formula	functional	work of separation (WoS) [J m-2]	shortest nearest-neighbor distance across the interface [Å]
P63mc InN(0001)A on I4/mcm TlInTe2(110)	r2SCAN+rVV10	0.93	2.12